Computed values

We ran SevenNet-0 (machine-learned potential) on Fe3As2 [P-3m1] and found that its unit cell volume (5 atoms) is 68.71 Å³.
When Ag2AuGaF6 [C2/m] is calculated with PBEsol, the unit cell volume (Z = 2) is 279.2 Å³ and the volume per atom is 13.96 Å³.